DFT results

DFT-r2SCAN predicts that Ca1 Cs2 O4 Sn1 (No. 36) has a cell volume (32 atoms) of 759.0 Å³.

PET-OMat-S (machine-learned potential) predicts that C2Si5 (R3m) (remark: doubtful: it relaxed to a cell whose proportions differ from the given one's by over 8%) has a unit cell volume (hexagonal axes) of 586.3 Å³ and a number of formula units Z of 6.

r2SCAN+rVV10 predicts that Ho1 Na1 Te2 (No. 166) has a volume of the conventional unit cell (hexagonal axes) of 369.0 Å³ and a number of atoms in the cell of 12.

HSE12s+SOC gives Se1 Zr2 (No. 129) a conventional cell volume (6 atoms) of 127.9 Å³.

DFT (LDA) predicts that Ge2Ga2Te5 (P-3m1) has a conventional cell volume (9 atoms) of 231.9 Å³ and a volume per atom of 25.76 Å³.

HSE06+D3 predicts that Eu1 K1 S4 Si1 (No. 4) has a unit cell volume of 330.8 Å³ and a number of formula units Z of 2.

BEEF-vdW predicts that V3Cr5 (P4/mmm) has a unit cell volume of 97.38 Å³ and a number of formula units Z of 1.

r2SCAN+rVV10 gives Be1 Mg1 Te2 (No. 26) a volume of the unit cell of 220.8 Å³ and a number of atoms in the cell of 8.

PET-OMat-S (machine-learned potential) gives Fe1 Pd4 Si2 (No. 166) a unit cell volume (hexagonal axes) of 307.3 Å³ and a number of atoms in the cell of 21.

DFT-HSE06 gives CaHg2B6O12 (C2) a unit cell volume of 521.6 Å³ and a number of formula units Z of 2.

DFT-r2SCAN gives Ni2 Pd1 Ru2 Si10 (No. 160) a volume of the conventional unit cell (hexagonal axes) of 643.8 Å³ and a number of atoms in the cell of 45.

DFT-PBE predicts that Cd4 Mn4 Tm3 (No. 71) has a volume of the unit cell (Z = 2) of 470.6 Å³.

DFT-r2SCAN gives Ca8Mg (I4/mmm) a cell volume of 721.3 Å³ and a number of formula units Z of 2.

DFT-PBEsol gives C1 Ga1 N2 (No. 194) a volume of the conventional unit cell of 86.03 Å³ and a number of atoms in the cell of 8.

r2SCAN+U gives Fe1 K1 O6 Se2 (No. 164) a unit cell volume of 180.4 Å³ and a number of formula units Z of 1.

DFT-r2SCAN gives Fe3 Pd2 Rh1 (No. 65) a conventional cell volume (Z = 2) of 163.6 Å³.